Q: What does LAK give for Ba1 Fe1 La2 (R3m)?
A: The calculated band gap is 0.00 eV.

Task: estimate the HSE06 result for Sr2CuO2ClI (I4mm).
Answer: calculated band gap 0.00 eV